ordered chalcopyrite SnZnP2; DFT (r2SCAN) (remark: without LO-TO splitting); top optical phonon 356 cm-1
TlTi2P3O12 (R-3c, no. 167); DFT (r2SCAN); field gradient Vzz (Tl) -13.3 ×10²¹ V/m²; field gradient's asymmetry (Tl) 0.00; field gradient Vzz (Ti) -0.84 ×10²¹ V/m²; field gradient's asymmetry (Ti) 0.00; quadrupole coupling size (Ti) 5.03 MHz; highest NQR line (Ti) 1.08 MHz
Sn6Au3Ni2Pd (P-3m1, no. 164), (10-10) surface, thickness t = 3.6 Å; hybrid DFT (HSE06); calculated band gap 0.00 eV
Sb2Se3 (P-1, no. 2), NM calculation; r2SCAN+rVV10; energy of formation -0.23 eV/atom; vs experiment: Sb2Se3 (Pnma): formation enthalpy -30.5 kcal/mol (298 K, high-temperature calorimetry)
rocksalt ScSe (Fm-3m, no. 225); DFT (r2SCAN); logarithmic mean energy of the phonons that couple in r2SCAN 8.0 meV; London penetration depth without defects in r2SCAN 51 nm; coherence length without defects in r2SCAN 31 nm; spread of the superconducting gap over the Fermi surface in r2SCAN 62 %; depairing current density without defects 123 MA/cm²
SnS2 (R-3m, no. 166); HSE06+D3; volume 22.0 Å³/atom
Ba2CoAs2O8 (P-1, no. 2); r2SCAN+U; vibrational free energy (50 K) 64 meV/atom; vibrational free energy (100 K) 61 meV/atom; vibrational free energy (200 K) 48 meV/atom; vibrational free energy (298 K) 27 meV/atom; vibrational free energy (600 K) -73 meV/atom; vibrational free energy (1000 K) -261 meV/atom
Ga4Pd3IrLa2 (P-4m2, no. 115), (100) surface, top layer LaIrPdGa2, then LaPd2Ga2 and, on the other side, top layer LaPd2Ga2, then LaIrPdGa2; DFT (r2SCAN); mean surface energy 1.22 J/m²; mean tensile surface stress averaged over directions 1.1 N/m
cubic spinel Zn2GeO4; DFT (r2SCAN); electronic permittivity by r2SCAN 4.12
Y3AlO6 (Cmc21), Zr on Y's site, site 4a at 0 0.1 0; DD-RSH-CAM (remark: further charges may be stable); transition level above valence band (+1/0) 6.33 eV; transition level below conduction band (+1/0) 1.18 eV; transition level above valence band (0/-2) 6.92 eV; transition level below conduction band (0/-2) 0.59 eV; transition level above valence band (-2/-3) 7.11 eV; transition level below conduction band (-2/-3) 0.41 eV
Fe9O10 (P-1); r2SCAN+U+rVV10; energy of formation -1.50 eV/atom
B3 MgTe, hole carriers; PBEsol on HSE06 bands + spin-orbit coupling; density of states mass of all valleys at 300 K 1.5 m_e; effective density of states at 300 K 4.4 ×10¹⁹ per cm³; modelled Seebeck coefficient at 1e18 per cm3 at 300 K 490 μV/K; modelled highest power factor at 300 K 6.9 μW/(cm K²); electronic permittivity 4.90; static permittivity 7.3
LaY3Rh3PtSbTe3 (R3m), (11-20) surface; r2SCAN+rVV10; surface ionization energy 3.69 eV
InBiS3 (Pnma, no. 62), point defect Bi_{i}; hybrid DFT (HSE06) (remark: From another starting structure this defect rearranged the whole cell, so a lower form exists, its energies are upper limits, and its levels may be wrong); transition level above valence band (+3/+1) 1.61 eV; transition level below conduction band (+3/+1) 0.57 eV
MgAu (110) [Pm-3m] on a NdRhO3 (001) [Pnma] substrate; r2SCAN+rVV10; shortest distance across 1.90 Å; interface dipole -0.241 eV
Y4SbAsSe2 (P2/m); r2SCAN+rVV10; interband ε2 (0.5 eV) 9.4; interband ε2 (0.75 eV) 6.2; interband ε2 (1 eV) 3.6; interband ε2 (1.25 eV) 2.0; interband ε2 (1.5 eV) 1.6; interband ε2 (2 eV) 3.3